Computed values

Formula; Symmetry; Case; Method; Wad on GaN(10−10) (r2SCAN) [J/m^2]; Wetting ratio on GaN(10−10) (r2SCAN); Interfacial energy γ with the (10−10) surface of GaN calculated using the r2SCAN functional [J/m^2]
Ni3Be2Zn2; I4/mmm; partner: GaN(10-10); r2SCAN; 1.52; 0.73; 1.38